Calculated properties

Within DFT (r2SCAN), monoclinic PtAuSe2 [P2/m, monoclinic] is found to have a unit cell volume of 179.4 Å³ and a number of atoms in the cell of 8.

BaCo2F6 [P-31m] was studied in DFT (r2SCAN), where its unit cell volume (Z = 1) equals 140.7 Å³.

monoclinic Zn2Cd3S3Se2 [Cm, monoclinic] was studied in Stillinger-Weber (force field), where its unit cell volume equals 478.5 Å³ and its number of formula units Z equals 2.

orthorhombic Cs2TiS3 [Cmcm, orthorhombic] was studied in r2SCAN+rVV10, where its unit cell volume equals 735.4 Å³ and its number of atoms in the cell equals 24.

rocksalt yttrium monotelluride was studied in r2SCAN+rVV10, where its unit cell volume (8 atoms) equals 231.3 Å³.

Si3GeO8 [P1] was studied in MACE-MPA-0 (machine-learned potential), where its unit cell volume equals 217.3 Å³, its number of formula units Z equals 1 and its volume per atom equals 18.11 Å³.

tetragonal Tb5As4S [I4/m, tetragonal] was studied in DFT (r2SCAN), where its unit cell volume (20 atoms) equals 482.8 Å³.

Within r2SCAN+rVV10, Cs2TaSBr5 [I4mm] is found to have a unit cell volume (Z = 2) of 597.7 Å³ and a volume per atom of 33.20 Å³.

Within MACE-MPA-0 (machine-learned potential), hexagonal TaCrC2 [P-6m2, hexagonal] is found to have a unit cell volume of 46.41 Å³, a number of atoms in the cell of 4 and a volume per atom of 11.60 Å³.

Within r2SCAN+rVV10, monoclinic CuAuAs2Te2 [Cc, monoclinic] is found to have a unit cell volume of 574.6 Å³, a number of formula units Z of 4 and a volume per atom of 23.94 Å³.

Within SevenNet-0 (machine-learned potential), MoPAs [Cm] is found to have a unit cell volume of 190.9 Å³ and a number of atoms in the cell of 12.

orthorhombic ZnSn2O5 [Cmcm, orthorhombic] was studied in DFT (r2SCAN), where its unit cell volume equals 417.9 Å³ and its number of atoms in the cell equals 32.